First-principles data

r2SCAN+rVV10 gives Be4OF6 (space group R3) a total spin moment of 0.00 μB per formula unit.

BEEF-vdW gives WCo3 (space group R-3m) (remark: another spin order may be lower) a total spin moment of 0.90 μB per formula unit.

r2SCAN+U gives MoHfO4 (space group C2/m) a total spin moment of 0.00 μB per formula unit.

r2SCAN predicts that CrNi5As (space group P4/mmm) has a total spin moment of 3.12 μB per formula unit.

PBE gives Bi2PbSnFe12 (space group P-6m2) (remark: another spin order may be lower) a total spin moment of 29.06 μB per formula unit.

r2SCAN+U predicts that TlMn3O6 (space group C2/m) has a total spin moment of 0.00 μB per formula unit.

r2SCAN+D3 gives BaMnF4 (barium manganese fluoride) (space group Cmc21) (remark: in its own antiferromagnetic order) a total spin moment of 0.00 μB per formula unit.

r2SCAN predicts that MgFe4Sn6 (space group I-42m) (remark: other calculations of this phase find no net moment) has a total spin moment of 8.48 μB per formula unit.

BLYP+U+SOC gives Zn2EuSiGe (space group Cmcm) (remark: another spin order may be lower) a total spin moment of 6.98 μB per formula unit.

r2SCAN predicts that MgB2N2 (space group R-3m) has a total spin moment of 0.00 μB per formula unit.

r2SCAN predicts that FeCoMn (space group P3m1) (remark: another spin order may be lower) has a total spin moment of 6.44 μB per formula unit.

HSE06 gives Re2Hg3O8S2 (space group C2/c) a total spin moment of 0.00 μB per formula unit.

r2SCAN gives Fe7Sc4Si6 (space group Im-3m) a total spin moment of 7.37 μB per formula unit.

r2SCAN predicts that Sn3Hf5C (space group P63/mcm) has a total spin moment of 0.00 μB per formula unit.

r2SCAN gives TiCoB (space group Pnma) a total spin moment of 0.00 μB per formula unit.

r2SCAN gives Nb9CsC6Se6 (space group P-31m) a total spin moment of 0.00 μB per formula unit.

r2SCAN+rVV10 predicts that As2S9 (space group R-3c) has a total spin moment of 0.00 μB per formula unit.

PBEsol predicts that Sr3In (space group P63/m) has a total spin moment of 0.00 μB per formula unit.

HSE06 gives chalcopyrite silver gallium telluride a total spin moment of 0.00 μB per formula unit.

HSE06+D3 gives TlLiHPO3 (space group C2) a total spin moment of 0.00 μB per formula unit.

r2SCAN+U gives CoI2O8 (space group Ama2) (remark: the magnetic order is undecided) a total spin moment of 1.00 μB per formula unit.

r2SCAN gives AgSO4 (space group P-1) a total spin moment of 0.00 μB per formula unit.

r2SCAN gives In2Zn15P12 (space group C2/c) a total spin moment of 0.00 μB per formula unit.

r2SCAN+rVV10 gives Tl2Au3NaAs2 (space group R3m) a total spin moment of 0.00 μB per formula unit.

r2SCAN+rVV10 predicts that RbLa7Sb4Te4 (space group R-3m) has a total spin moment of 0.00 μB per formula unit.

PBEsol gives B2 GdAg (space group Pm-3m) (remark: other calculations of this phase find no net moment) a total spin moment of 7.19 μB per formula unit.

r2SCAN predicts that PtCa2 (space group Fm-3m) has a total spin moment of 0.00 μB per formula unit.

r2SCAN gives Al7Be2Pt6 (space group P-3m1) a total spin moment of 0.00 μB per formula unit.

PBE+U gives NiCuGe2O6 (space group C2/c) a total spin moment of 0.00 μB per formula unit.

r2SCAN predicts that Ga5InAc3O14 (space group P321) has a total spin moment of 1.00 μB per formula unit.

r2SCAN+rVV10 gives MgCu2GeTe4 (space group Pmn21) a total spin moment of 0.00 μB per formula unit.

r2SCAN gives V3N (space group P6322) (remark: the magnetic order is undecided) a total spin moment of 0.33 μB per formula unit.